DFT results

Cs2Sr4BiSbO10 (C2/m); hybrid DFT (HSE06); E_mix (ref. CsSr2BiO5 and CsSr2SbO5, both Immm): 0.279 meV atom⁻¹